BEEF-vdW gives a neutral Hf vacancy (12-fold site) in Hf2Zr2O in P4/mmm (40-atom cell, from the pure elements) (remark: doubtful: it includes the strain energy of another functional's geometry) a defect formation energy of 2.79 eV.